Calculated properties

Formula, Symmetry, Method, Density [g/cm³], Cohesive energy [eV/atom]
Mg(BF4)I, P42/ncm, r²SCAN, 3.27, 4.63
Rb2NbO3F, Cm, r²SCAN, 4.72, 5.26